Calculated properties

Within r2SCAN+rVV10, TiRu2P3 [Pmn21] (no spin) is found to have a ΔEf of -0.82 eV atom⁻¹.
Within r²SCAN, Ba2ScF8 [C2/m] is found to have a cell volume per atom of 15.1 Å³/atom.
Hf4Ru5Zn [P4/mmm] (at 15 GPa) was studied in r²SCAN, where its cell volume per atom equals 15.2 Å³/atom.
monoclinic Y2RhZn2 [C2/c] was studied in r²SCAN, where its bulk modulus B equals 77 GPa.
Ti4GaSnN2 [P-6m2] was studied in r²SCAN, where its principal EFG component Vzz at the Ga site equals -15.0 ×10²¹ V/m², its asymmetry parameter of the electric field gradient at Ga equals 0.00, its Ga quadrupolar coupling magnitude equals 62.0 MHz, its highest NQR transition frequency for Ga equals 31.0 MHz, its principal EFG component Vzz at the Sn site equals -26.0 ×10²¹ V/m² and its asymmetry parameter of the electric field gradient at Sn equals 0.00.
Within r²SCAN, Mg14NiZn [Amm2] is found to have a calculated Eg of 0.00 eV.
Within r²SCAN, hexagonal NdP3O9·3H2O [P-6] is found to have a bulk modulus B of 45 GPa.
Within PBEsol, tetragonal Sr4Al5La [P4/mmm] is found to have a cell volume per atom of 28.8 Å³/atom.
tetragonal PdAlCrO6 [P4_2nm] was studied in r²SCAN, where its stiffness coefficient c11 equals 304 GPa, its stiffness coefficient c12 equals 225 GPa, its stiffness coefficient c13 equals 156 GPa, its stiffness coefficient c33 equals 496 GPa, its stiffness coefficient c44 equals 133 GPa and its stiffness coefficient c66 equals 223 GPa.
Within r2SCAN+rVV10, cubic Cs2NaAsCl6 [Fm-3m] is found to have an energy separation between the two highest valence bands of 0.70 eV.
Within G₀W₀@HSE06 with spin-orbit coupling, Bi3Te2S [P-3m1] is found to have a G0W0 class margin of 0.50 eV.
Within PBEsol, a rhombohedral Ti6Ni7(10-11) slab [R-3m] (8.1 Å slab) is found to have a WF of 4.07 eV.
cubic Rb4PbGe3Br12 [Im-3m] was studied in r2SCAN+rVV10, where its formation energy relative to the convex hull equals 51 meV/atom, its cohesive energy (E_coh) equals 3.03 eV atom⁻¹, its volumetric mass density equals 4.16 g cm⁻³ and its spin-orbit-corrected formation energy per atom equals -1.193 eV atom⁻¹.
Within SevenNet-l3i5 (machine-learned potential), monoclinic Hf2TiSnTe8 [P2/m] (remark: doubtful: it includes the strain energy of another functional's geometry) is found to have a ΔEf of -0.61 eV atom⁻¹.
P-type carriers in hexagonal CaAl2O4 [P6_3] was studied in HSE06 with spin–orbit coupling, where its (PF/τ)_max (300 K) equals 5.5 ×10¹⁰ W/(m K² s).
Within r²SCAN, rhombohedral Sr3RhCmO6 [R-3c] is found to have an electron effective mass of 5.60 m_e.
Within r2SCAN+rVV10, the cubic Nb3Ge(111)/trigonal MgI2(0001) interface is found to have a shortest distance across the interface of 2.97 angstrom and an interfacial dipole shift of 0.82 eV.
Within r2SCAN+rVV10, monoclinic C4H10O3S [P2_1/c] is found to have a NN H–O separation of 0.98 angstrom, a NN C–H separation of 1.09 angstrom and a NN O–S separation of 1.53 angstrom.
orthorhombic TaNbGe2Si2 [Amm2] was studied in PBEsol (remark: without LO-TO splitting), where its highest Γ-point phonon frequency equals 312 1/cm.
Within HSE06 with spin–orbit coupling, mobile electrons in tetragonal BaAuTeF [P4/nmm] is found to have a (PF/τ)_max (300 K) of 4.0 ×10¹⁰ W/(m K² s), a (PF/τ)_max (600 K) of 11 ×10¹⁰ W/(m K² s) and a (PF/τ)_max (900 K) of 19 ×10¹⁰ W/(m K² s).
Within r2SCAN+rVV10, triclinic C12H10O4S2 [P-1] is found to have a formation energy relative to the convex hull of 221 meV/atom, a cohesive energy (E_coh) of 5.02 eV atom⁻¹ and a volumetric mass density of 1.66 g cm⁻³.
Within PET-MAD-S 1.6 (machine-learned potential), trigonal LiInGeF6 [P312] (remark: without LO-TO splitting) is found to have a highest Γ-point phonon frequency of 584 1/cm.
Within PBEsol, monoclinic LiSc2NbO6 [P2_1/c] is found to have a Debye temperature (elastic) of 556.2 K.
Within r²SCAN, La2Ta3O8S2 [Pnnm] is found to have a maximum phonon frequency of 932 1/cm, a phonon band centre of 319 1/cm, a ΘD from the first moment of the phonon DOS of 612 K, a largest frequency gap in the phonon band structure of 38 1/cm, a vibrational zero-point energy of 59.3 meV/atom and a mass-specific isochoric heat capacity at 298 K of 0.296 J g⁻¹ K⁻¹.